Simulation summary

crystal  space group  theory  result
titanium silver carbide Ti4AgC3  No. 194  r2SCAN meta-GGA  bulk modulus B 167 GPa
strontium rhodium germanide SrRhGe3  No. 107  r2SCAN meta-GGA  EPC constant λ 0.45; relative contribution of the three lowest phonon branches to λ 32 %; Tc 0.57 K; superconducting critical temperature Tc (anisotropic calculation) 0.60 K; McMillan Tc 0.66 K; Allen–Dynes Tc 0.67 K